Computed values

r2SCAN meta-GGA gives Mo₂Ca₃O₇ (#36) a conventional cell volume of 603.8 Å³ and a number of formula units Z of 4.
SevenNet-0+D3(BJ) (machine-learned potential) predicts that ordered Hf₀.₅Zr₀.₅O₂ (#119) has a conventional cell volume (12 atoms) of 172.6 Å³.